Formula & Symmetry & Method & Result \\
\hline
AlNi$_2$Si & Fm$\bar{3}$m & r2SCAN & theoretical density 6.42 g/cm^3; formation energy ΔE$_{cp}$ relative to the most competing phases 45 meV atom⁻¹; crystal binding energy relative to isolated atoms 4.93 eV/atom; electronic density of states at the Fermi level N(E$_F$) 0.28 per eV per atom \\
Nb7Rh & I4/mcm & PBE & theoretical density 8.71 g/cm^3; formation energy ΔE$_{cp}$ relative to the most competing phases 156 meV atom⁻¹; crystal binding energy relative to isolated atoms 6.82 eV/atom; electronic density of states at the Fermi level N(E$_F$) 1.28 per eV per atom \\
CsCoF4 & P4/mmm & r2SCAN+U & theoretical density 4.49 g/cm^3 \\
MgCsSb & P2$_1$3 & r2SCAN & theoretical density 3.86 g/cm^3; formation energy ΔE$_{cp}$ relative to the most competing phases 158 meV atom⁻¹; crystal binding energy relative to isolated atoms 2.24 eV/atom \\